Calculated properties

Gold substituting for nickel (Au_Ni) (site 2 of 4) in tetragonal MnFe₆Ni₇ (space group P4/mmm, tetragonal) (14.3% Au substitution) was studied in PBEsol, where its density of electronic states g(E) within roughly 0.4 eV on either side of the Fermi level equals 0.916 states/eV per atom, its spin polarization ratio near the Fermi energy equals -23.31 % and its highest spin magnetic moment among all atomic sites equals 2.731 Bohr magnetons.